orthorhombic TiTaNb6 (space group #38) by r2SCAN meta-GGA -> mean Bader charge (Ti) 0.96 e, mean Bader charge (Ta) -0.35 e, mean Bader charge (Nb) -0.10 e
monoclinic C12H10CoN2O6 (space group #15) by r²SCAN+rVV10 -> bulk modulus 28 GPa
orthorhombic HgCrO4 (space group #63) by r2SCAN meta-GGA -> highest polar longitudinal frequency 994 cm-1
orthorhombic CrOF (space group #59), temperature: 300 by HSE06+D3 -> share of the heat-carrying phonons' scattering that is by four-phonon collisions at 300 K by the Boltzmann equation in HSE06 8.0 %, free path beyond which half of the heat is carried at 300 K by the Boltzmann equation in HSE06 85.9 nm